Simulation summary

[DFT-r2SCAN] cubic perovskite barium cobaltite: ρ = 6.74 g/cm³, ΔE vs. competing phases = 194 meV atom⁻¹, cohesive energy per atom = 4.92 eV per atom, DOS at the Fermi level = 0.51 per eV per atom [experimental value: BaCoO3 (BaNiO3 type, P63/mmc): density 6.1 g/cm³]
[DFT-r2SCAN] ordered PbSn₂S₂Te₀.₅Se₀.₅ in Cm, 1:1 superlattice: ρ = 5.657 g/cm³, average nearest-neighbor distance = 2.728 Å, a = 6.342 Å, b-axis lattice constant = 18.20 Å, unit cell dimension c = 6.225 Å, lattice angle β of the conventional cell = 90.31 deg
[r2SCAN+rVV10] GaMo3N5 in P21/m: ρ = 7.32 g/cm³, ΔE vs. competing phases = 103 meV atom⁻¹, cohesive energy per atom = 5.55 eV per atom, DOS at the Fermi level = 0.08 per eV per atom
[DFT-r2SCAN] Fe₄Zr₄Si₇ in I4/mmm: ρ = 6.06 g/cm³, ΔE vs. competing phases = -15 meV atom⁻¹, DOS at the Fermi level = 0.38 per eV per atom